A neutral V_Li center (site 4 of 4) in Fe3Li4NbO12 (P2) (40-atom simulation cell) was studied in r2SCAN (remark: not the ground state), where its net spin magnetic moment per cell equals 17 μB and its maximum local spin moment equals 2.348 μB.

A neutral F_i center in Ca2InO6Os (P21/c) (40-atom simulation cell) was studied in PBEsol (remark: not the ground state), where its net spin magnetic moment per cell equals 11 μB and its maximum local spin moment equals 1.404 μB.